Simulation summary

We ran Stillinger-Weber (force field) on a two-dimensional (2D) nanosheet of MoW2Te6 (remark: doubtful: the cell and its end members may not have kept one structure) and found that its alloy formation energy referenced to the corresponding MoTe2 and WTe2 sheets is 0.001 meV per atom.